First-principles data

Calculations on C₃₁H₂₇NO [#1] with CHGNet 0.3.0+D3(BJ) (machine-learned potential) yield a volume of the unit cell (120 atoms) of 1045 Å³. With DFT-r2SCAN, we obtain for cubic perovskite cesium cadmium bromide [#221] a volume of the unit cell (5 atoms) of 170.5 Å³. With r2SCAN0, we obtain for CsBeF₃ [#62] a volume of the unit cell (Z = 4) of 362.0 Å³. Calculations on ordered Cs₀.₅Li₀.₅Te [#194] with DFT-PBE yield a volume of the unit cell of 332.8 Å³ and a number of atoms in the cell of 8.